Calculated properties

Crystal  Space group  Case  Method  Remark  Peak thermoelectric power factor per relaxation time at room temperature [×10¹⁰ W/(m K² s)]  Peak thermoelectric power factor per relaxation time at 600 K [×10¹⁰ W/(m K² s)]  Peak thermoelectric power factor per relaxation time at 900 K [×10¹⁰ W/(m K² s)]
Nb2Co2InSb  I-42d  holes in the valence band  HSE06 + spin-orbit coupling  -  7.3  21  34
Cu3GaAl2Se6  C2  holes  r2SCAN + spin-orbit coupling  The undoped crystal's own electrons and holes change the coefficient by 10 μV/K or more up to 10¹⁸ per cm³ at 900 K, and the second set's often at heavier doping and lower temperature too. Those values hang on the gap, and on giving electrons and holes the same relaxation time. r2SCAN usually makes a gap too narrow. HSE06 gives these bands a gap of 1.87 eV  9.6  28  40